Simulation summary

According to r2SCAN meta-GGA, CaCoN (space group P42/mmc) has a Λ at κ_cum/κ_L = 0.5 (r2SCAN phonon BTE, 300 K) of 25.7 nm, a fractional four-phonon contribution to the inverse lifetime of heat-carrying phonons at 300 K from Boltzmann transport theory at the r2SCAN level of 5.6 % and a bulk-normalised phonon thermal conductivity κ_ph/κ_ph,bulk at grain size d = 50 nm and T = 300 K (r2SCAN) of 60.4 %.
At the r2SCAN+rVV10 level, In₂BiAs (space group I-42d, no. 122) shows a Λ at κ_cum/κ_L = 0.5 (r2SCAN phonon BTE, 300 K) of 197.5 nm and a fractional four-phonon contribution to the inverse lifetime of heat-carrying phonons at 300 K from Boltzmann transport theory at the r2SCAN level of 23.6 %.